First-principles data

HSE06 + spin-orbit coupling predicts that Cu3AsS4 (space group I-42m) has a Seebeck coefficient S of the undoped material at 600 K of -13 uV/K and a Seebeck coefficient S of the undoped material at 900 K of 40 uV/K.
HSE06 + spin-orbit coupling gives BaAu2SnS4 (space group C2221) a Seebeck coefficient S of the undoped material at 900 K of -19 uV/K.
r2SCAN + spin-orbit coupling predicts that MgNb2O4 (space group Pbcm, No. 57) has a Seebeck coefficient S of the undoped material at 900 K of 230 uV/K.
HSE06 + spin-orbit coupling predicts that MgB2C2 (space group Cmce) has a Seebeck coefficient S of the undoped material at 900 K of -12 uV/K.
r2SCAN + spin-orbit coupling predicts that Ba2InSbS5 (space group Cmc21) has an undoped a-axis Seebeck coefficient at 900 K of -434 uV/K, an undoped b-axis Seebeck coefficient at 900 K of 65 uV/K and an intrinsic Seebeck coefficient along the c axis at 900 K of 666 uV/K.
HSE06 + spin-orbit coupling predicts that Zr2TiNi3PdAs4 (space group Pm, No. 6) has a S (undoped, highest-σ direction, 300 K) of 6 uV/K, a S (undoped, highest-σ direction, 600 K) of 14 uV/K, a S (undoped, highest-σ direction, 900 K) of 24 uV/K, a thermopower S at 300 K (undoped, direction of second-highest electrical conductivity) of -7 uV/K, a thermopower S at 600 K (undoped, direction of second-highest electrical conductivity) of -33 uV/K and a thermopower S at 900 K (undoped, direction of second-highest electrical conductivity) of -57 uV/K.
r2SCAN + spin-orbit coupling predicts that Cd2ZnO3 (space group Imm2, No. 44) (remark: The undoped crystal's own electrons and holes change the coefficient by 10 μV/K or more up to 10¹⁸ per cm³ at 300 K, up to 10²⁰ at 600 K and up to 10²⁰ at 900 K, and the second set's often at heavier doping and lower temperature too. Those values, of which some even have their sign reversed, hang on the gap, and on giving electrons and holes the same relaxation time. r2SCAN usually makes a gap too narrow. HSE06 gives these bands a gap of 1.25 eV) has a Seebeck coefficient S of the undoped material at 300 K of -296 uV/K, a Seebeck coefficient S of the undoped material at 600 K of -146 uV/K and a Seebeck coefficient S of the undoped material at 900 K of -107 uV/K.
r2SCAN + spin-orbit coupling predicts that Fe3Al2Si3 (space group P-1, No. 2) (remark: The undoped crystal's own electrons and holes change the coefficient by 10 μV/K or more up to 10¹⁹ per cm³ at 600 K and up to 10²⁰ at 900 K, and the second set's often at heavier doping and lower temperature too. Those values hang on the gap, and on giving electrons and holes the same relaxation time. HSE06 gives these bands a gap of 1.00 eV) has a Seebeck coefficient S of the undoped material at 300 K of 487 uV/K, a Seebeck coefficient S of the undoped material at 600 K of 286 uV/K and a Seebeck coefficient S of the undoped material at 900 K of 191 uV/K.
HSE06 + spin-orbit coupling gives InGa2As3 (space group Cc, No. 9) a Seebeck coefficient S of the undoped material at 600 K of -576 uV/K and a Seebeck coefficient S of the undoped material at 900 K of -371 uV/K.
HSE06 + spin-orbit coupling predicts that AgInGeTe4 (space group I-4) has a Seebeck coefficient S of the undoped material at 600 K of 93 uV/K and a Seebeck coefficient S of the undoped material at 900 K of 104 uV/K.
r2SCAN + spin-orbit coupling predicts that GaAl2Te3 (space group C2/m) has a S (undoped, highest-σ direction, 900 K) of -102 uV/K, a thermopower S at 900 K (undoped, direction of second-highest electrical conductivity) of -500 uV/K and an undoped Seebeck coefficient along the third-best conducting direction at 900 K of -74 uV/K.
r2SCAN + spin-orbit coupling predicts that BaSrMgAs2 (space group Cmc21, No. 36) has an undoped a-axis Seebeck coefficient at 600 K of -643 uV/K, an undoped a-axis Seebeck coefficient at 900 K of -472 uV/K, an undoped b-axis Seebeck coefficient at 600 K of -282 uV/K, an undoped b-axis Seebeck coefficient at 900 K of -176 uV/K, an intrinsic Seebeck coefficient along the c axis at 600 K of 161 uV/K and an intrinsic Seebeck coefficient along the c axis at 900 K of 66 uV/K.
HSE06 + spin-orbit coupling predicts that CoAuSe2 (space group R-3m, No. 166) has a Seebeck coefficient S of the undoped material at 300 K of -35 uV/K, a Seebeck coefficient S of the undoped material at 600 K of -69 uV/K and a Seebeck coefficient S of the undoped material at 900 K of -81 uV/K.
r2SCAN + spin-orbit coupling predicts that La4N2Te2Se (space group C2/m, No. 12) (remark: The undoped crystal's own electrons and holes change the coefficient by 10 μV/K or more up to 10¹⁸ per cm³ at 900 K, and the second set's often at heavier doping and lower temperature too. Those values hang on the gap, and on giving electrons and holes the same relaxation time. r2SCAN usually makes a gap too narrow. HSE06 gives these bands a gap of 1.21 eV) has a Seebeck coefficient S of the undoped material at 600 K of 49 uV/K and a Seebeck coefficient S of the undoped material at 900 K of -8 uV/K.
r2SCAN + spin-orbit coupling gives BaPtO2 (space group Cmcm, No. 63) (remark: The undoped crystal's own electrons and holes change the coefficient by 10 μV/K or more up to 10¹⁸ per cm³ at 900 K, and the second set's often at heavier doping and lower temperature too. Those values hang on the gap, and on giving electrons and holes the same relaxation time. r2SCAN usually makes a gap too narrow. HSE06 gives these bands a gap of 1.85 eV) a Seebeck coefficient S of the undoped material at 600 K of -135 uV/K and a Seebeck coefficient S of the undoped material at 900 K of -70 uV/K.
r2SCAN + spin-orbit coupling predicts that ZnInON (space group Pmc21, No. 26) (remark: The undoped crystal's own electrons and holes change the coefficient by 10 μV/K or more up to 10¹⁸ per cm³ at 300 K, up to 10¹⁹ at 600 K and up to 10²⁰ at 900 K, and the second set's often at heavier doping and lower temperature too. Those values, of which some even have their sign reversed, hang on the gap, and on giving electrons and holes the same relaxation time. r2SCAN usually makes a gap too narrow. HSE06 gives these bands a gap of 1.10 eV) has an intrinsic Seebeck coefficient along the c axis at 300 K of -281 uV/K, an intrinsic Seebeck coefficient along the c axis at 600 K of -169 uV/K and an intrinsic Seebeck coefficient along the c axis at 900 K of -145 uV/K.
HSE06 + spin-orbit coupling predicts that CaZnGe (space group P-6m2, No. 187) has an undoped a-axis Seebeck coefficient at 600 K of -4 uV/K, an intrinsic Seebeck coefficient along the c axis at 300 K of -46 uV/K, an intrinsic Seebeck coefficient along the c axis at 600 K of -59 uV/K and an intrinsic Seebeck coefficient along the c axis at 900 K of -57 uV/K.
r2SCAN + spin-orbit coupling gives TiMo2Se4S2 (space group P3m1, No. 156) (remark: The undoped crystal's own electrons and holes change the coefficient by 10 μV/K or more up to 10²⁰ per cm³ at 300 K, up to 10²⁰ at 600 K and up to 10²¹ at 900 K, and the second set's often at heavier doping and lower temperature too. Those values, of which some even have their sign reversed, hang on the overlap, and on giving electrons and holes the same relaxation time. r2SCAN can close a real gap. HSE06 gives these bands a gap of 0.05 eV) a Seebeck coefficient S of the undoped material at 300 K of -39 uV/K and a Seebeck coefficient S of the undoped material at 900 K of 42 uV/K.
r2SCAN + spin-orbit coupling predicts that SrSnTe2 (space group P4/mmm) (remark: The undoped crystal's own electrons and holes change the coefficient by 10 μV/K or more up to 10¹⁸ per cm³ at 600 K and up to 10¹⁹ at 900 K, and the second set's often at heavier doping and lower temperature too. Those values hang on the gap, and on giving electrons and holes the same relaxation time. r2SCAN usually makes a gap too narrow. HSE06 gives these bands a gap of 0.50 eV) has an undoped a-axis Seebeck coefficient at 300 K of 148 uV/K, an undoped a-axis Seebeck coefficient at 600 K of 117 uV/K, an undoped a-axis Seebeck coefficient at 900 K of 90 uV/K, an intrinsic Seebeck coefficient along the c axis at 300 K of 23 uV/K, an intrinsic Seebeck coefficient along the c axis at 600 K of -37 uV/K and an intrinsic Seebeck coefficient along the c axis at 900 K of -93 uV/K.
HSE06 + spin-orbit coupling gives Sr2CaAl2As4 (space group C2/m, No. 12) a S (undoped, highest-σ direction, 600 K) of -630 uV/K, a S (undoped, highest-σ direction, 900 K) of -451 uV/K, a thermopower S at 600 K (undoped, direction of second-highest electrical conductivity) of 406 uV/K, a thermopower S at 900 K (undoped, direction of second-highest electrical conductivity) of 330 uV/K, an undoped Seebeck coefficient along the third-best conducting direction at 600 K of 218 uV/K and an undoped Seebeck coefficient along the third-best conducting direction at 900 K of 177 uV/K.
HSE06 + spin-orbit coupling predicts that NaBaP (space group P-62m, No. 189) has a Seebeck coefficient S of the undoped material at 900 K of -359 uV/K.
HSE06 + spin-orbit coupling gives Ag2Ga2Te3S (space group C2, No. 5) a Seebeck coefficient S of the undoped material at 900 K of -496 uV/K.
r2SCAN + spin-orbit coupling predicts that Cu2SiS3 (space group Imm2, No. 44) (remark: The undoped crystal's own electrons and holes change the coefficient by 10 μV/K or more up to 10¹⁹ per cm³ at 600 K and up to 10²⁰ at 900 K, and the second set's often at heavier doping and lower temperature too. Those values, of which some even have their sign reversed, hang on the gap, and on giving electrons and holes the same relaxation time. r2SCAN usually makes a gap too narrow. HSE06 gives these bands a gap of 1.14 eV) has an intrinsic Seebeck coefficient along the c axis at 300 K of 371 uV/K, an intrinsic Seebeck coefficient along the c axis at 600 K of 270 uV/K and an intrinsic Seebeck coefficient along the c axis at 900 K of 226 uV/K.
r2SCAN + spin-orbit coupling gives Ag3VSeS3 (space group R3m, No. 160) (remark: The undoped crystal's own electrons and holes change the coefficient by 10 μV/K or more up to 10¹⁸ per cm³ at 600 K and up to 10¹⁹ at 900 K, and the second set's often at heavier doping and lower temperature too. Those values hang on the gap, and on giving electrons and holes the same relaxation time. r2SCAN usually makes a gap too narrow. HSE06 gives these bands a gap of 1.67 eV) an undoped a-axis Seebeck coefficient at 600 K of 603 uV/K, an undoped a-axis Seebeck coefficient at 900 K of 442 uV/K, an intrinsic Seebeck coefficient along the c axis at 600 K of 595 uV/K and an intrinsic Seebeck coefficient along the c axis at 900 K of 433 uV/K.
r2SCAN + spin-orbit coupling gives MgPdPt2O6 (space group Cmmm, No. 65) (remark: The undoped crystal's own electrons and holes change the coefficient by 10 μV/K or more up to 10¹⁹ per cm³ at 900 K, and the second set's often at heavier doping and lower temperature too. Those values hang on the gap, and on giving electrons and holes the same relaxation time. r2SCAN usually makes a gap too narrow. HSE06 gives these bands a gap of 2.18 eV) a Seebeck coefficient S of the undoped material at 600 K of 355 uV/K and a Seebeck coefficient S of the undoped material at 900 K of 238 uV/K.
r2SCAN + spin-orbit coupling predicts that TiSb2 (space group I4/mcm) (remark: The undoped crystal's own electrons and holes change the coefficient by 10 μV/K or more up to 10²¹ per cm³ at 300 K, up to 10²¹ at 600 K and up to 10²¹ at 900 K, and the second set's often at heavier doping and lower temperature too. Those values, of which some even have their sign reversed, hang on the overlap, and on giving electrons and holes the same relaxation time. HSE06 gives these bands no gap) has an undoped a-axis Seebeck coefficient at 300 K of -10 uV/K, an undoped a-axis Seebeck coefficient at 600 K of -14 uV/K, an undoped a-axis Seebeck coefficient at 900 K of -9 uV/K, an intrinsic Seebeck coefficient along the c axis at 300 K of -41 uV/K, an intrinsic Seebeck coefficient along the c axis at 600 K of -49 uV/K and an intrinsic Seebeck coefficient along the c axis at 900 K of -23 uV/K.
r2SCAN + spin-orbit coupling predicts that Ba2Mg2As2O (space group C2/m, No. 12) has a S (undoped, highest-σ direction, 900 K) of -470 uV/K, a thermopower S at 900 K (undoped, direction of second-highest electrical conductivity) of -592 uV/K and an undoped Seebeck coefficient along the third-best conducting direction at 900 K of -589 uV/K.
r2SCAN + spin-orbit coupling predicts that SeS (space group C2, No. 5) has a Seebeck coefficient S of the undoped material at 900 K of -179 uV/K.
HSE gives HoAgTe2 (space group P-421m) an undoped a-axis Seebeck coefficient at 900 K of 324 uV/K and an intrinsic Seebeck coefficient along the c axis at 900 K of -221 uV/K.
r2SCAN + spin-orbit coupling predicts that BaCa2PdO5 (space group Immm, No. 71) (remark: The undoped crystal's own electrons and holes change the coefficient by 10 μV/K or more up to 10²⁰ per cm³ at 300 K, up to 10²¹ at 600 K and up to 10²¹ at 900 K, and the second set's often at heavier doping and lower temperature too. Those values, of which some even have their sign reversed, hang on the overlap, and on giving electrons and holes the same relaxation time. r2SCAN can close a real gap. HSE06 gives these bands a gap of 1.29 eV) has an undoped a-axis Seebeck coefficient at 300 K of -113 uV/K, an undoped a-axis Seebeck coefficient at 600 K of -156 uV/K, an undoped a-axis Seebeck coefficient at 900 K of -148 uV/K, an undoped b-axis Seebeck coefficient at 300 K of 137 uV/K, an undoped b-axis Seebeck coefficient at 600 K of 160 uV/K and an undoped b-axis Seebeck coefficient at 900 K of 164 uV/K.
HSE06 + spin-orbit coupling predicts that Bi2Te3-type In2Te3 has an undoped a-axis Seebeck coefficient at 300 K of -2 uV/K, an undoped a-axis Seebeck coefficient at 900 K of -18 uV/K, an intrinsic Seebeck coefficient along the c axis at 600 K of 28 uV/K and an intrinsic Seebeck coefficient along the c axis at 900 K of 35 uV/K.
HSE06 + spin-orbit coupling predicts that chalcopyrite ZnSiAs2 (space group I-42d, No. 122) has an undoped a-axis Seebeck coefficient at 900 K of -178 uV/K and an intrinsic Seebeck coefficient along the c axis at 900 K of -98 uV/K.